Task: estimate the LDA result for CdCl2-type NiCl₂.
Answer: unit cell volume (hexagonal axes) 162.7 Å³ and number of formula units Z 3

Task: estimate the r²SCAN result for Sr2MnOS3 (space group P-1).
Answer: unit cell volume 1239 Å³ and number of formula units Z 8

Task: estimate the r²SCAN result for LuAuAl (space group P-62m).
Answer: conventional cell volume 178.5 Å³ and number of atoms in the cell 9

Q: What does r²SCAN+rVV10 give for GeBN₂Cl (space group P3)?
A: The unit cell volume (40 atoms) is 739.2 Å³.

Task: estimate the PBE result for RhHf (space group Cmcm).
Answer: cell volume V (8 atoms) 143.2 Å³

Task: estimate the r²SCAN+rVV10 result for C₁₉H₁₃NO (space group P-1).
Answer: volume of the unit cell (68 atoms) 622.2 Å³

Q: What does PBEsol give for SiGa (space group Fm-3m)?
A: The unit cell volume is 138.0 Å³ and the number of atoms in the cell is 8.

Task: estimate the HSE06 result for Sr4CdHgAs4 (space group Cm).
Answer: volume of the conventional unit cell (20 atoms) 580.1 Å³

Task: estimate the PBEsol result for BaLaAu2Sn2 (space group C2/m).
Answer: conventional cell volume 330.6 Å³, number of formula units Z 2 and volume per atom 27.55 Å³

Q: What does r²SCAN give for BeKPO₄ (space group Pna2₁)?
A: The unit cell volume is 349.7 Å³ and the number of atoms in the cell is 28.

Task: estimate the r²SCAN result for Eu2HfZrP4 (space group P2/m) (remark: not the ground state).
Answer: unit cell volume (8 atoms) 172.2 Å³ and volume per atom 21.53 Å³

Q: What does PBEsol give for Ba2Y2AgAuSe2Te4 (space group Amm2)?
A: The unit cell volume (24 atoms) is 691.2 Å³.

Task: estimate the r²SCAN result for AlVTi₂ (space group P4₂/mmc).
Answer: unit cell volume (Z = 2) 127.8 Å³

Q: What does LDA give for Ga₂AgS₃Br (space group Cm)?
A: The unit-cell volume (Z = 2) is 308.8 Å³ and the volume per atom is 22.06 Å³.

Q: What does r²SCAN+U give for TiMnCu₄O₆ (space group Cm)?
A: The conventional cell volume is 282.7 Å³ and the number of atoms in the cell is 24.

Task: estimate the r²SCAN result for ZnRh₂Ba₂ (space group Immm).
Answer: volume of the conventional unit cell 246.7 Å³ and number of formula units Z 2